First-principles data

Sr3ZnSb2O9 in P-3m1, electrons | HSE06 + SOC | Seebeck coefficient at 600 K and a carrier concentration of 1e+18 cm⁻³: -404 μV K⁻¹ | Seebeck coefficient at 600 K and a carrier concentration of 1e+19 cm⁻³: -214 μV K⁻¹ | Seebeck coefficient at 600 K and a carrier concentration of 1e+20 cm⁻³: -70 μV K⁻¹
TcOCl2 in Immm | r2SCAN+rVV10 | average QTAIM atomic volume of Tc: 11.7 Å³ | average QTAIM atomic volume of O: 12.6 Å³ | average QTAIM atomic volume of Cl: 24.9 Å³
AlCo5O8 in R-3m | r2SCAN+U | formation energy relative to the convex hull: 0.0 meV per atom | mass density: 5.64 g/cm3
Mn3MoB4 in Cmc21 | r2SCAN | ΔEf: -0.43 eV per atom